{"formula": "tetragonal ZrGeSb", "sg": "P4/nmm, tetragonal", "case": "element: Sb", "xc": "PBEsol, harmonic, at constant volume", "isochoric heat capacity at T = 298 K from harmonic lattice dynamics (DFT-PBEsol) [J/(mol K)]": 71.1}
{"formula": "half-Heusler TaIrGe", "case": "element: Ge", "xc": "PBEsol, harmonic, at constant volume", "isochoric heat capacity at T = 298 K from harmonic lattice dynamics (DFT-PBEsol) [J/(mol K)]": 70.5}